DFT results

C₄SiV₂Zr in P3m1, lattice parameters set to ZrMo₂SiC₄ values | DFT-PBEsol | N(E) within ~0.2 eV of E_F: 0.674 states/eV per atom | spin polarisation near the Fermi level: 16.72 % | maximum site-projected spin moment: 0.276 μ_B